Calculations on the (11-1) Cs<sub>2</sub>GeSe<sub>4</sub> surface [C2/m, no. 12] (top layer Cs, then Se) with r2SCAN+rVV10 yield a calculated band gap at the surface of 2.00 eV. Calculations on the (010) Ba<sub>4</sub>MnTaO<sub>8</sub> surface [Cmmm, no. 65] (top layer Ba<sub>2</sub>O<sub>2</sub>, then MnTaO<sub>4</sub>) with r2SCAN+U yield a calculated band gap at the surface of 1.24 eV. With r2SCAN, we obtain for the (110) surface of Ba2InSbO6 [Fm-3m] (ending in 2 O over Ba2InSbO2) a calculated band gap at the surface of 1.10 eV.